{"compound": "B-type Sc2O3", "system": "+0.75% uniaxial strain along [001]", "method": "r²SCAN", "longest center-to-vertex distance in the O coordination polyhedron [Å]": 2.535, "average transverse strain [%]": -0.197}
{"compound": "InBiO4", "space_group": "Cmmm", "system": "+0.75% biaxial strain in the (001) plane", "method": "r²SCAN", "longest center-to-vertex distance in the O coordination polyhedron [Å]": 2.198, "strain along the (001) plane normal [%]": -0.548}